Y3Pd2CuAl3 (space group P-62m, #189); DFT (r2SCAN); interband ε2 (3 eV) 12; interband ε2 (5 eV) 7.4
Ba2Mg6Al (space group C2/m, #12); DFT (r2SCAN); interband ε2 (0.5 eV) 88; interband ε2 (0.75 eV) 57; interband ε2 (1 eV) 37; interband ε2 (1.25 eV) 30; interband ε2 (1.5 eV) 23; interband ε2 (2 eV) 16
Mg4In5Al (space group P4/mmm, #123); DFT (r2SCAN); interband ε2 (0.5 eV) 67; interband ε2 (0.75 eV) 38; interband ε2 (1 eV) 37; interband ε2 (1.25 eV) 36; interband ε2 (1.5 eV) 32; interband ε2 (2 eV) 25
CaLa3Pt8 (space group R3m); DFT (r2SCAN); interband ε2 (3 eV) 17; interband ε2 (5 eV) 8.7
Fe5AlSi4 (space group P4/mmm, #123); DFT (r2SCAN); interband ε2 (0.5 eV) 12; interband ε2 (0.75 eV) 6.0; interband ε2 (1 eV) 5.5; interband ε2 (1.25 eV) 8.7; interband ε2 (1.5 eV) 13; interband ε2 (2 eV) 16
TaVP (space group P-62m, #189); DFT (r2SCAN); interband ε2 (0.5 eV) 77; interband ε2 (0.75 eV) 51; interband ε2 (1 eV) 37; interband ε2 (1.25 eV) 30; interband ε2 (1.5 eV) 36; interband ε2 (2 eV) 36
NdCoSi2 (space group Cmcm); DFT (r2SCAN); interband ε2 (0.5 eV) 42; interband ε2 (0.75 eV) 32; interband ε2 (1 eV) 22; interband ε2 (1.25 eV) 17; interband ε2 (1.5 eV) 13; interband ε2 (2 eV) 11
CaLaSi4 (space group I-4m2, #119); DFT (r2SCAN); interband ε2 (0.5 eV) 36; interband ε2 (0.75 eV) 30; interband ε2 (1 eV) 32; interband ε2 (1.25 eV) 25; interband ε2 (1.5 eV) 26; interband ε2 (2 eV) 18
Sc5Te6 (space group C2/m); r2SCAN+rVV10; interband ε2 (0.5 eV) 28; interband ε2 (0.75 eV) 7.0; interband ε2 (1 eV) 3.1; interband ε2 (1.25 eV) 2.2; interband ε2 (1.5 eV) 3.1; interband ε2 (2 eV) 4.4
Ca12Rh5 (space group I4/m, #87); DFT (r2SCAN); interband ε2 (3 eV) 7.7; interband ε2 (5 eV) 3.3
Mo2AlC (space group R3m); DFT (r2SCAN); interband ε2 (0.5 eV) 21; interband ε2 (0.75 eV) 15; interband ε2 (1 eV) 23; interband ε2 (1.25 eV) 31; interband ε2 (1.5 eV) 24; interband ε2 (2 eV) 16
K3Hg4 (space group Immm, #71); DFT (r2SCAN); interband ε2 (3 eV) 5.3; interband ε2 (5 eV) 2.5
Ca2HfRh5Si2 (space group P4/mbm, #127); DFT (r2SCAN); interband ε2 (0.5 eV) 57; interband ε2 (0.75 eV) 39; interband ε2 (1 eV) 22; interband ε2 (1.25 eV) 19; interband ε2 (1.5 eV) 17; interband ε2 (2 eV) 13
CrCu4Sn (space group F-43m, #216); DFT (r2SCAN); interband ε2 (0.5 eV) 84; interband ε2 (0.75 eV) 36; interband ε2 (1 eV) 29; interband ε2 (1.25 eV) 21; interband ε2 (1.5 eV) 41; interband ε2 (2 eV) 36
NaMn3V4O12 (space group C2/m, #12); r2SCAN+U; interband ε2 (0.5 eV) 15; interband ε2 (0.75 eV) 9.1; interband ε2 (1 eV) 10; interband ε2 (1.25 eV) 9.0; interband ε2 (1.5 eV) 7.2; interband ε2 (2 eV) 3.2
Sc4Ni2PdCu (space group R-3m); DFT (r2SCAN); interband ε2 (3 eV) 8.4; interband ε2 (5 eV) 9.0
RhZnIn2 (space group P63/mmc, #194); DFT (r2SCAN); interband ε2 (3 eV) 13; interband ε2 (5 eV) 11
Ti8C3N2 (space group C2/m, #12); DFT (r2SCAN); interband ε2 (0.5 eV) 47; interband ε2 (0.75 eV) 37; interband ε2 (1 eV) 30; interband ε2 (1.25 eV) 25; interband ε2 (1.5 eV) 24; interband ε2 (2 eV) 20
NbCrB4 (space group Immm); DFT (r2SCAN); interband ε2 (0.5 eV) 67; interband ε2 (0.75 eV) 69; interband ε2 (1 eV) 58; interband ε2 (1.25 eV) 42; interband ε2 (1.5 eV) 34; interband ε2 (2 eV) 22
LaRh (space group Pnma, #62); DFT (r2SCAN); interband ε2 (0.5 eV) 50; interband ε2 (0.75 eV) 53; interband ε2 (1 eV) 34; interband ε2 (1.25 eV) 31; interband ε2 (1.5 eV) 31; interband ε2 (2 eV) 28
ScCuSi (space group P-62m, #189); DFT (r2SCAN); interband ε2 (0.5 eV) 16; interband ε2 (0.75 eV) 23; interband ε2 (1 eV) 30; interband ε2 (1.25 eV) 26; interband ε2 (1.5 eV) 24; interband ε2 (2 eV) 19
YNi4ZnAl2 (space group R-3m); DFT (r2SCAN); interband ε2 (0.5 eV) 104; interband ε2 (0.75 eV) 58; interband ε2 (1 eV) 33; interband ε2 (1.25 eV) 27; interband ε2 (1.5 eV) 21; interband ε2 (2 eV) 13
CaPtSi (space group Pnma, #62); DFT (r2SCAN); interband ε2 (0.5 eV) 55; interband ε2 (0.75 eV) 44; interband ε2 (1 eV) 30; interband ε2 (1.25 eV) 24; interband ε2 (1.5 eV) 19; interband ε2 (2 eV) 9.0
Rh2ZnGa2 (space group P4/mbm); DFT (r2SCAN); interband ε2 (0.5 eV) 54; interband ε2 (0.75 eV) 20; interband ε2 (1 eV) 13; interband ε2 (1.25 eV) 12; interband ε2 (1.5 eV) 11; interband ε2 (2 eV) 14
Pd5PtAs (space group P4/mmm); DFT (r2SCAN); interband ε2 (3 eV) 14; interband ε2 (5 eV) 5.1
C36 NbZn2 (space group P63/mmc); DFT (r2SCAN); interband ε2 (0.5 eV) 71; interband ε2 (0.75 eV) 52; interband ε2 (1 eV) 48; interband ε2 (1.25 eV) 40; interband ε2 (1.5 eV) 33; interband ε2 (2 eV) 20
YbAgGe (space group P-62m, #189); DFT (r2SCAN); interband ε2 (3 eV) 14; interband ε2 (5 eV) 7.2
Ga4Bi3As (space group P-43m); r2SCAN+rVV10; interband ε2 (0.5 eV) 6.0; interband ε2 (0.75 eV) 7.4; interband ε2 (1 eV) 17; interband ε2 (1.25 eV) 21; interband ε2 (1.5 eV) 16; interband ε2 (2 eV) 12
LaMg2Ag3 (space group P4/mmm, #123); DFT (r2SCAN); interband ε2 (0.5 eV) 88; interband ε2 (0.75 eV) 63; interband ε2 (1 eV) 39; interband ε2 (1.25 eV) 19; interband ε2 (1.5 eV) 17; interband ε2 (2 eV) 15
Ca3Au4In2Ga2 (space group P-3m1, #164); DFT (r2SCAN); interband ε2 (0.5 eV) 63; interband ε2 (0.75 eV) 31; interband ε2 (1 eV) 19; interband ε2 (1.25 eV) 19; interband ε2 (1.5 eV) 23; interband ε2 (2 eV) 19
Ni2AsS2 (space group P63/mmc, #194); r2SCAN+rVV10; interband ε2 (3 eV) 14; interband ε2 (5 eV) 4.9
ZrTaC2 (space group P4/mmm, #123); DFT (r2SCAN); interband ε2 (3 eV) 9.8; interband ε2 (5 eV) 13